Simulation summary

Within HSE06 with spin–orbit coupling, ZnS0.6875Te0.3125/ZnSe0.875Te0.125 on GaAs(001) is found to have a conduction-band offset (ZnSe$_{0.875}$Te$_{0.125}$ minus ZnS$_{0.6875}$Te$_{0.3125}$) of -0.071 eV, a valence-band offset (ZnS$_{0.6875}$Te$_{0.3125}$ minus ZnSe$_{0.875}$Te$_{0.125}$) of 0.109 eV, a calculated E$_g$(ZnS$_{0.6875}$Te$_{0.3125}$) of 2.033 eV and a calculated E$_g$(ZnSe$_{0.875}$Te$_{0.125}$) of 2.072 eV.
Within MACE-MPA-0 (machine-learned potential), Sc4Os3Ru3Co2 (R-3m) (1 + 1 superlattice) is found to have a formation enthalpy of -0.35 eV/atom.
Within hybrid DFT (HSE06), Sr$_4$RhBr$_3$ (P2/c, monoclinic) is found to have a calculated E$_{gap}$ of 0.00 eV.
Within r²SCAN+U, Ag$_3$MnF$_8$ (C222, orthorhombic) is found to have a net magnetic moment μ of 0.17 μ_B/atom.
BiInF$_6$ (P3, trigonal) was studied in SevenNet-l3i5 (machine-learned potential) (remark: doubtful: it relaxed to a cell whose proportions differ from the given one's by over 8%), where its formation enthalpy equals -2.51 eV/atom.
A (100)-oriented surface of Ca$_3$Ni$_3$Cu (Cmcm, orthorhombic) (slab: large) was studied in RPBE, where its E$_{ads}$ of CO (RPBE) equals -2.119 eV.
Within r²SCAN with HSE06 band edges, an O vacancy defect (Vac$_\text{O}$) in Bi$_2$P$_4$O$_{13}$ (C2/c, monoclinic) (8f lattice site located at 0.11, 0.49, 0.39) is found to have an E(+2/0) - E$_{VBM}$ of 3.00 eV, an E$_{CBM}$ - E(+2/0) of 3.33 eV, an E(0/−1) - E$_{VBM}$ of 4.94 eV, an E$_{CBM}$ - E(0/−1) of 1.39 eV, an E(−1/−2) - E$_{VBM}$ of 6.07 eV and an E$_{CBM}$ - E(−1/−2) of 0.26 eV.
Sr$_4$Pd$_3$In (Pmm2, orthorhombic) was studied in DFT (r2SCAN), where its Pd 4d orbital occupancy per atom equals 9.7, its mean energy of the filled palladium 4d states measured from the Fermi level equals -2.56 eV, its In 5s orbital occupancy per atom equals 1.6, its mean energy of the filled indium 5s states measured from the Fermi level equals -5.51 eV, its In 5p orbital occupancy per atom equals 2.8 and its mean energy of the filled indium 5p states measured from the Fermi level equals -1.64 eV.